Computed values

r2SCAN meta-GGA run on half-Heusler ZrPdSn finished: unit cell volume = 256.9 Å³, number of formula units Z = 4
r²SCAN+rVV10 run on B4As3N [P-43m] finished: unit cell volume = 91.59 Å³, number of formula units Z = 1
GGA-PBEsol run on Ti4Ru8SnGe3 [No. 221] finished: unit cell volume = 223.4 Å³, number of formula units Z = 1
GGA-PBEsol run on Ca2TiSnO6 [No. 25] finished: unit cell volume (10 atoms) = 125.7 Å³
PET-MAD-S 1.6 (machine-learned potential) run on Ca3F2Br4 [No. 139] finished: unit cell volume = 606.8 Å³, number of atoms in the cell = 18
GGA-PBE run on BaCO3 [No. 12] finished: unit cell volume (Z = 4) = 333.1 Å³
GAM run on CuPS3 [P42/mnm] finished: unit cell volume (20 atoms) = 452.4 Å³, volume per atom = 22.62 Å³
MACE-MPA-0 (machine-learned potential) run on Zr2Ti3Ir [No. 166] finished: unit cell volume (hexagonal axes) = 331.3 Å³, number of atoms in the cell = 18
r2SCAN meta-GGA run on HfZr2Pt3Al3 [No. 38] finished: unit cell volume (18 atoms) = 316.3 Å³
r2SCAN meta-GGA run on Ba2CuTaTe5 [No. 2] finished: unit cell volume (18 atoms) = 680.6 Å³
DFT-LDA run on ZrCu2In [Fm-3m] finished: unit cell volume (16 atoms) = 246.3 Å³
r²SCAN+rVV10 run on Ho5CoSb2 [No. 62] finished: unit cell volume = 809.9 Å³, number of atoms in the cell = 32
r2SCAN meta-GGA run on TaSiC2 [No. 115] finished: unit cell volume (4 atoms) = 49.38 Å³
optB86b-vdW run on Hf2Se [P63/mmc] finished: unit cell volume (6 atoms) = 123.9 Å³
r²SCAN+rVV10 run on RbKNa2Bi2Si2O7(CO3)2 [P2] finished: unit cell volume (46 atoms) = 632.5 Å³
r²SCANh run on α-Pt2Si finished: unit cell volume = 91.68 Å³, number of atoms in the cell = 6
r2SCAN meta-GGA run on Sr2Fe2O5 [Pmc21] finished: unit cell volume (18 atoms) = 243.5 Å³, volume per atom = 13.53 Å³
GGA-PBEsol run on AgCa2GaS4 [Pmn21] finished: unit cell volume (16 atoms) = 403.2 Å³
optB88-vdW run on Na2LaBiS4 [No. 10] finished: unit cell volume (Z = 1) = 201.0 Å³
r²SCAN+rVV10 run on Li4TiS4 [No. 23] finished: unit cell volume (Z = 2) = 351.5 Å³, volume per atom = 19.53 Å³
PET-OMat-S (machine-learned potential) run on CaAuLiGe2 [No. 119] finished: unit cell volume = 198.8 Å³, number of atoms in the cell = 10
PET-OMat-S (machine-learned potential) run on TiCoRhSi [No. 65] finished: unit cell volume (Z = 8) = 411.4 Å³, volume per atom = 12.85 Å³
r2SCAN meta-GGA run on IrCu [No. 65] finished: unit cell volume (4 atoms) = 53.69 Å³
r2SCAN meta-GGA run on ordered Hf0.25Ti0.75FeSb [No. 121] finished: unit cell volume (24 atoms) = 439.4 Å³